| Compound | Symmetry | Functional | Result |
|---|---|---|---|
| RuSi7 | R-3 | r2SCAN | unit-cell volume (hexagonal axes, 24 atoms) 383.3 Å³; volume per atom 15.97 Å³ |
| Fe6NbPb4O16 | C2 | PBE+U | unit-cell volume (Z = 2) 1018 Å³; volume per atom 18.86 Å³ |
| Sr5Cd3 | I4/mcm | r2SCANh | unit-cell volume (32 atoms) 1278 Å³ |
| La36W5MoO72 | P-1 | r2SCAN | unit-cell volume (114 atoms) 1827 Å³ |